KHgP (P-6m2) by HSEsol → conventional cell volume 81.87 Å³, number of formula units Z 1